DFT results

## Ca4AlAsS4 (No. 156)
HSE06 hybrid DFT results
calculated minimum direct band gap: 3.25 eV